DFT results

In2B2Sb3As (P3m1, trigonal) / vdW-DF-cx / V/N: 24.7 Å^3/atom
wurtzite ZnSe (P6_3mc, hexagonal), Se-site Si, site fraction 1/18 / r2SCAN+D3(BJ) / computed largest gap near EF: 0.871 eV / computed occupied-unoccupied gap: 0.214 eV [measured: undoped ZnSe (wurtzite, P63mc): band gap = 2.8 eV (300 K, direct)]
Y2SbS (R-3m, rhombohedral) / r2SCAN+rVV10 / electric field gradient Vzz at S: -1.93 ×10²¹ V/m² / electric field gradient asymmetry η at the sulfur nucleus: 0.00 / absolute value of the nuclear quadrupole coupling constant of sulfur: 3.24 MHz / maximum sulfur nuclear quadrupole resonance (NQR) frequency: 1.62 MHz
HfZrNiAs (P2_1/m, monoclinic) / r2SCAN meta-GGA / bulk elastic modulus: 157 GPa
C26H26O8 (P-1, triclinic) / r2SCAN+rVV10 / computed minimum direct band gap: 2.98 eV
RuCoPbO6 (P312, trigonal) / HSE06 hybrid DFT / total magnetic moment per atom: 0.33 Bohr magnetons per atom
BiGa(SeO3)3 (P2_12_12_1, orthorhombic) / r2SCAN shifted to the HSE06 gap / E_onset (direct absorption, α = 1/μm): 5.13 eV / computed absorption edge offset above Eg: 0.06 eV / E_onset (direct absorption, α = 10/μm): 5.38 eV / linear absorption coefficient (direct transitions, 589 nm): 0.00 per μm / ideal solar cell efficiency for a 0.5 μm thick absorber with direct absorption only: 0.0 %
HgPuI2 (R3m, rhombohedral) / r2SCAN+rVV10 / modulus of the Pu atomic spin moment with SO coupling: 5.18 μ_B / total spin magnetic moment with spin-orbit coupling: 5.86 μB per formula unit
Rb3LiPtO4 (C2/c, monoclinic) / r2SCAN meta-GGA / formation enthalpy: -1.36 eV per atom
CaIr2ZnSi (P4/nmm), (001) surface, ending in Ir over Ca and, on the other side, ending in 2 Zn over Ir / r2SCAN meta-GGA / mean E_surf: 1.54 J m⁻² / isotropic part of the mean tensile surface stress: 1.1 N/m
BaCuF5 (Imma) / r2SCAN meta-GGA / energy above the convex hull: 48 meV atom⁻¹ / E_coh: 4.24 eV per atom / D_calc: 4.61 g/cm3
Cs3LaPu2Te6 (C2/m) / r2SCAN+rVV10 / 5f orbital population per Pu atom (occupied states): 5.3 / plutonium 5f band centre (filled states only, valence band top at zero): -0.58 eV / 5s orbital population per Te atom (occupied states): 1.7 / tellurium 5s band centre (filled states only, valence band top at zero): -10.14 eV / 5p orbital population per Te atom (occupied states): 4.7 / tellurium 5p band centre (filled states only, valence band top at zero): -1.61 eV
amorphous Ge38Se34Te28 / r2SCAN+rVV10 (remark: a learned potential made the glass) / material density: 4.878 g/cm3 / E-modulus: 21.285 GPa / average coordination number Z: 2.753 / average bond distance: 2.526 Å / formation energy E_f: -0.077 eV per atom
Sc3NiSi3 (Pnma, orthorhombic) / r2SCAN meta-GGA / electric field gradient Vzz at Ni: -2.05 ×10²¹ V/m² / electric field gradient asymmetry η at the nickel nucleus: 0.61 / absolute value of the nuclear quadrupole coupling constant of nickel: 8.04 MHz / maximum nickel nuclear quadrupole resonance (NQR) frequency: 4.26 MHz
Hf2Pd4Au3 (C2/m, monoclinic) / r2SCAN meta-GGA / ⟨q_Bader⟩(Hf): 1.88 e / ⟨q_Bader⟩(Pd): -0.46 e / ⟨q_Bader⟩(Au): -0.64 e
Zr4MnPd3 (P4/mmm, tetragonal) / r2SCAN meta-GGA / D_calc: 8.576 g/cm3 / mean nearest-neighbor separation: 2.836 Å / a: 3.231 Å / lattice parameter c: 13.71 Å / average distance from the Zr site to its first coordination shell: 2.985 Å
CePt2Zn3 (P6/mmm, hexagonal) / MS1 / total magnetic moment per atom: 0.16 Bohr magnetons per atom
Cd(0001) contact to single-layer MoSSe (S side down) / r2SCAN+rVV10 / unrelaxed work of separation W_sep: 0.500 J m⁻² / interfacial spacing: 3.071 Å / work function Φ of the contact: 3.861 eV / vacuum-level shift ΔE_vac upon sheet adsorption: 0.050 eV
BiPtCr2O8 (Cmmm, orthorhombic) / r2SCAN+U / formation enthalpy: -1.48 eV per atom
AgCuGa2Te2Se2 (C2), temperature: 300 / Boltzmann equation in the hybrid HSE06 / direction-averaged lattice thermal conductivity κ_lat at room temperature from the HSE06 phonon BTE: 2.06 W/(m K) / LTC in the most thermally resistive direction at room temperature from the phonon Boltzmann equation at the HSE06 level: 1.87 W/(m K) / lattice thermal conductivity anisotropy ratio κ_max/κ_min at room temperature (BTE, HSE06): 1.24 / mean relative phonon linewidth at room temperature (BTE, HSE06): 3.32 % / coherence (tunnelling) conductivity normalised to total κL at room temperature (HSE06 + BTE): 4.93 %
NbSn2PtS8 (P2/m, monoclinic) / vdW-DF2 / electronic DOS in a window of about ±0.4 eV centered on the Fermi energy: 0.253 states/eV per atom
As4SO3 (P1, triclinic) / DFT-LDA (remark: doubtful: it includes the strain energy of another functional's geometry) / excess enthalpy over a mechanical mixture of C2/m AsS and C2/m AsO: 19.68 meV atom⁻¹
MgGeO3 (P21/m), holes / r2SCAN + spin-orbit coupling / maximum PF/τ at room temperature: 23 ×10¹⁰ W/(m K² s) / maximum PF/τ at 600 K: 32 ×10¹⁰ W/(m K² s) / maximum PF/τ at 900 K: 33 ×10¹⁰ W/(m K² s)
C4H5AgN2 (P2_1/c, monoclinic) / r2SCAN + spin-orbit coupling / valence-band spin-splitting energy: 0.00 meV / valence-band spin-splitting coefficient α: 0.00 eV Å / magnitude of the conduction-band spin splitting: 0.00 meV / k-linear conduction-band spin-splitting coefficient: 0.00 eV Å
Ca2AgInTe4 (I-42m, tetragonal) / DFT-LDA / computed band gap: 1.07 eV
YBi2O4Cl (P4/mmm, tetragonal) / r2SCAN+U / D_calc: 7.52 g/cm3 / formation energy with respect to competing phases: -78 meV atom⁻¹
SrCaMnWO6 (F-43m, cubic) / r2SCAN+U / ⟨V_Bader⟩(Sr): 16.4 Å^3 / ⟨V_Bader⟩(Ca): 13.4 Å^3 / ⟨V_Bader⟩(Mn): 8.7 Å^3 / ⟨V_Bader⟩(W): 8.2 Å^3 / ⟨V_Bader⟩(O): 13.6 Å^3
CsK2GaSb2 (Ibam, orthorhombic) / r2SCAN+rVV10 / energy above the convex hull: 43 meV atom⁻¹ / E_coh: 2.40 eV per atom / D_calc: 3.66 g/cm3 / formation energy with SOC: -0.524 eV per atom
La3Rh (Pnma, orthorhombic) / r2SCAN meta-GGA / bulk elastic modulus: 35 GPa
dolomite CaMg(CO3)2, Ca-site Li / r2SCAN with HSE06 band edges (remark: further charges may be stable) / free-to-bound emission linewidth at room temperature (electron capture in charge state 0): 0.89 eV
AgAuIn2O4 (P-6m2, hexagonal), H interstitial / r2SCAN with HSE06 band edges / ε(0/+1) − Ev: 0.66 eV / Ec − ε(0/+1): 0.07 eV
K2SrPaS4 (P2/m, monoclinic) / r2SCAN+rVV10 / total magnetic moment per atom: 0.12 Bohr magnetons per atom